Simulation summary

## orthorhombic BeSnN₂ (space group Pna2₁, orthorhombic)
r²SCAN results
rate of change of the band gap with pressure: 16.1 meV/GPa
computed change in band gap per unit volumetric strain: -2.73 eV
computed slope of the minimum direct gap vs. ln(V/V0): -2.73 eV
bulk modulus under hydrostatic loading: 169 GPa